Computed values

We ran PET-OMat-S (machine-learned potential) on ScP in P63/mmc and found that its shear modulus (Hill average) is 64.26 GPa, its Young's modulus (Hill average) is 157.7 GPa, its elastic constant C11 is 158.7 GPa, its elastic constant C12 is 57.05 GPa, its elastic constant C13 is 52.37 GPa and its elastic constant C33 is 234.7 GPa.
We ran DFT-r2SCAN on Ca<sub>2</sub>ScF<sub>7</sub> in #14 and found that its energy above hull is 7 meV/atom, its cohesive energy is 5.68 eV/atom and its density is 3.56 g/cm³.
We ran DFT-r2SCAN on Sr2RhPtSn4 in Amm2 and found that its volume is 25 Å³/atom.
We ran r2SCAN+rVV10 on Y4SbPTe2 in P2/m and found that its colour CIELAB (L*) is 60, its colour CIELAB (a*) is -2, its colour CIELAB (b*) is -3 and its colour CIELAB (C*) is 4.